Simulation summary

CaO (100) contacted by CaAg (111) by r2SCAN+rVV10 with HSE06 band edges (remark: this method failed a lab check: a barrier's change between two metals on one substrate) => n-SBH 1.51 eV, p-SBH 3.80 eV
YRh on a 4H-SiC (000$\bar{1}$) substrate by r2SCAN with HSE06 band edges (remark: this method failed its lab check) => n-SBH 1.94 eV, p-SBH 1.19 eV